Simulation summary

trigonal Hf₅CO₈ [P3̄m1, trigonal] by r2SCAN -> unit cell volume (Z = 1) 155.7 Å³
trigonal LaMgPd₂Si₂ [P3̄m1, trigonal] by r2SCAN -> cell volume V 112.7 Å³, number of formula units Z 1, volume per atom 18.79 Å³